Computed values

Crystal & Space group & Case & Functional & Remark & Result \\
\hline
YNbRh2Sb2 & Pmn21 & - & r2SCAN+SOC & The undoped crystal's own electrons and holes change the coefficient by 10 μV/K or more up to 10¹⁸ per cm³ at 600 K and up to 10¹⁹ at 900 K, and the second set's often at heavier doping and lower temperature too. Those values hang on the gap, and on giving electrons and holes the same relaxation time. HSE06 gives these bands a gap of 1.07 eV & undoped conductivity over relaxation time (600 K) 0.0052 ×10¹⁸ per Ω m s; undoped conductivity over relaxation time (900 K) 0.098 ×10¹⁸ per Ω m s \\
melt-quenched amorphous tantalum bismuth oxide (Ta0.86Bi0.14O2.36) & - & - & r2SCAN+rVV10 & a learned potential made the glass & density 7.813 g/cm³; Young's modulus 86.762 GPa; mean coordination of the cations 5.706; mean bond length 2.015 Å; formation energy -2.874 eV/atom \\
Nb2PdIn & Pmma & - & DFT-r2SCAN & - & absorption of a small sphere in water (400 to 700 nm) 13 μm²/μm³; absorption of a small sphere in water (700 to 1350 nm) 4.4 μm²/μm³ \\
V3CS & Cmcm & spin-unpolarized & DFT-r2SCAN & - & density 5.83 g/cm³; cohesive energy 5.61 eV/atom; states at Fermi level 0.796 per eV per atom \\
Rb2CaSn2S4 & C2/m & 119Sn Mössbauer effect & r2SCAN+rVV10 & - & isomer shift against CaSnO3 or SnO2 (Sn) 2.79 mm/s; quadrupole splitting (Sn) 1.21 mm/s; field gradient Vzz (Sn) -14.6 ×10²¹ V/m²; field gradient's asymmetry (Sn) 0.05 \\
Ga2GeSe & I-42d & - & DFT-r2SCAN & - & formation energy -0.35 eV per atom \\
SrNiPdSb2 & P4/nmm & - & DFT-r2SCAN & - & unscreened plasma energy of free electrons 3.95 eV; least unscreened plasma energy over polarisations 1.96 eV; lowest plasmon 13.90 eV; plasmonic quality −ε1/ε2 at 633 nm 0.38; sunlight absorbed by an opaque piece 42 %; daylight through a 10 nm film 49 % \\
Zn2HfSiO6 & R3 & - & DFT-PBEsol & - & calculated band gap 3.44 eV \\